DFT results

Na2BeGeCl6 (R3) by r2SCAN+rVV10 -> electron mass (in the ab plane) 2.1 m_e, electron mass (along c) 1.2 m_e
thallium lanthanum manganese bromide (Tl2LaMnBr8) (P-1, triclinic) by HSE06 -> calculated band gap 0.76 eV
intermetallic Co2ZnGa (101) (I4/mmm, tetragonal), Co-terminated, with Ga beneath and, on the other side, Zn-terminated, with Co beneath by r2SCAN -> mean surface energy 2.05 J/m², mean tensile surface stress averaged over directions 0.5 N/m
lead bismuth selenide (Pb7Bi4Se13) (C2/m, monoclinic), structure relaxed with r2SCAN+rVV10 by HISS -> calculated least direct gap 1.10 eV; vs experimental value: band gap 0.29 eV (monoclinic)